First-principles data

With r2SCAN, we obtain for LaMg2Ni (space group Cmcm) an electron-phonon interaction constant λ$_{el}$-ph of 0.53, a percentage of the electron-phonon coupling constant λ from the three lowest branches of 39 %, a T$_{c}$ of 1.0 K, a T$_{c}$ (anisotropic) of 1.2 K, a superconducting transition temperature from the McMillan formula of 1.2 K and a Tc (Allen-Dynes) of 1.2 K.

Calculations on SrAu$_{2}$Ga$_{2}$ (space group P4/nmm) with PBEsol + SOC yield an electron-phonon interaction constant λ$_{el}$-ph of 0.68, a percentage of the electron-phonon coupling constant λ from the three lowest branches of 43 %, a T$_{c}$ of 1.5 K, a T$_{c}$ (anisotropic) of 1.5 K, a superconducting transition temperature from the McMillan formula of 1.7 K and a Tc (Allen-Dynes) of 1.8 K.

Calculations on Ti3NiAl2N (space group Fd-3m) with r2SCAN yield an electron-phonon interaction constant λ$_{el}$-ph of 0.18, a percentage of the electron-phonon coupling constant λ from the three lowest branches of 3 %, a T$_{c}$ of 0.00 K, a T$_{c}$ (anisotropic) of 0.00 K, a phonon-enhanced Sommerfeld coefficient of 5.3 mJ/(K² mol of formula units) and a total DOS at the Fermi level (both spins) of 0.27 per eV per atom.

Calculations on Y$_{3}$NiPt$_{2}$Zn$_{3}$ (space group P$\bar{6}$2m) with r2SCAN yield an electron-phonon interaction constant λ$_{el}$-ph of 0.60, a percentage of the electron-phonon coupling constant λ from the three lowest branches of 23 %, a T$_{c}$ of 2.0 K, a T$_{c}$ (anisotropic) of 2.0 K, a superconducting transition temperature from the McMillan formula of 2.2 K and a Tc (Allen-Dynes) of 2.2 K.

Calculations on InTi$_{4}$N$_{2}$S (space group P$\bar{6}$m2) with r2SCAN yield an electron-phonon interaction constant λ$_{el}$-ph of 0.42, a percentage of the electron-phonon coupling constant λ from the three lowest branches of 10 %, a T$_{c}$ of 0.83 K, a T$_{c}$ (anisotropic) of 0.88 K, a superconducting transition temperature from the McMillan formula of 0.96 K and a Tc (Allen-Dynes) of 0.97 K.

With r2SCAN, we obtain for Zr$_{2}$Ni$_{7}$ (space group C2/m) an electron-phonon interaction constant λ$_{el}$-ph of 0.22, a percentage of the electron-phonon coupling constant λ from the three lowest branches of 16 %, a T$_{c}$ of 0.00 K, a T$_{c}$ (anisotropic) of 0.00 K, a phonon-enhanced Sommerfeld coefficient of 18 mJ/(K² mol of formula units) and a total DOS at the Fermi level (both spins) of 0.71 per eV per atom.

With PBEsol + SOC, we obtain for Ba$_{3}$Al$_{2}$Sn$_{2}$ (space group Immm) an electron-phonon interaction constant λ$_{el}$-ph of 0.32, a percentage of the electron-phonon coupling constant λ from the three lowest branches of 14 %, a T$_{c}$ of 0.00 K, a T$_{c}$ (anisotropic) of 0.00 K, a phonon-enhanced Sommerfeld coefficient of 9.0 mJ/(K² mol of formula units) and a total DOS at the Fermi level (both spins) of 0.42 per eV per atom.

With r2SCAN, we obtain for B33 HfNi (space group Cmcm) an electron-phonon interaction constant λ$_{el}$-ph of 0.37, a percentage of the electron-phonon coupling constant λ from the three lowest branches of 52 %, a T$_{c}$ of 0.00 K, a T$_{c}$ (anisotropic) of 0.18 K, a phonon-enhanced Sommerfeld coefficient of 3.4 mJ/(K² mol of formula units) and a total DOS at the Fermi level (both spins) of 0.53 per eV per atom.

With r2SCAN, we obtain for Ta$_{2}$Te (space group P4/nmm) an electron-phonon interaction constant λ$_{el}$-ph of 1.31, a percentage of the electron-phonon coupling constant λ from the three lowest branches of 47 %, a T$_{c}$ of 11 K, a T$_{c}$ (anisotropic) of 12 K, a superconducting transition temperature from the McMillan formula of 11 K and a Tc (Allen-Dynes) of 12 K.

With r2SCAN, we obtain for Sc4NbRu5 (space group P4/mmm) an electron-phonon interaction constant λ$_{el}$-ph of 0.22, a percentage of the electron-phonon coupling constant λ from the three lowest branches of 22 %, a T$_{c}$ of 0.00 K, a T$_{c}$ (anisotropic) of 0.00 K, a phonon-enhanced Sommerfeld coefficient of 14 mJ/(K² mol of formula units) and a total DOS at the Fermi level (both spins) of 0.48 per eV per atom.